r2SCAN+U predicts that CaAgCoF6 (space group Cc) has a unit-cell volume (Z = 4) of 514.4 Å³.